DFT results

At the PBEsol level, HfSi2 (hafnium disilicide) in P2_1/m shows a volume of the unit cell (6 atoms) of 95.20 Å³.

At the PBE level, GeBiSbSe4 in I-4m2 shows a volume of the unit cell (Z = 2) of 386.1 Å³.